Task: estimate the r2SCAN result for V6Cr5Ir (Immm).
Answer: bulk resistivity times mean free path along the axis where the product is largest 13.5 ×10⁻¹⁶ Ω m² and current spin polarization -8 %

Q: What does r2SCAN+rVV10 give for In7Bi5 (Cm)?
A: The bulk resistivity times mean free path along the axis where the product is largest is 26.1 ×10⁻¹⁶ Ω m².

Q: What does r2SCAN give for Cu3Ti8S16 (C2/m)?
A: The bulk resistivity times mean free path along the axis where the product is largest is 69.4 ×10⁻¹⁶ Ω m².

Task: estimate the r2SCAN+rVV10 result for IrPtBi6 (C2/m).
Answer: bulk resistivity times mean free path along the axis where the product is largest 33.3 ×10⁻¹⁶ Ω m²

Task: estimate the r2SCAN result for YZnGe (P-6m2).
Answer: bulk resistivity times mean free path along the axis where the product is largest 18.1 ×10⁻¹⁶ Ω m²

Q: What does r2SCAN give for NiTi3S6 (P-31c)?
A: The bulk resistivity times mean free path along the axis where the product is largest is 38.3 ×10⁻¹⁶ Ω m² and the current spin polarization is -28 %.

Task: estimate the r2SCAN result for Ta4Cr3Mn (P4/mmm).
Answer: bulk resistivity times mean free path along the axis where the product is largest 20.7 ×10⁻¹⁶ Ω m²

Task: estimate the r2SCAN+rVV10 result for Sr8PtBi5 (I-4).
Answer: bulk resistivity times mean free path along the axis where the product is largest 75.9 ×10⁻¹⁶ Ω m²